First-principles data

Crystal, Symmetry, Case, Method, Surface ionization energy [eV]
La4Cu3MoO12 (011), No. 11, "O-terminated, with 2 O and La2MoO beneath, from the bulk band edges", DFT-HSE06, 7.04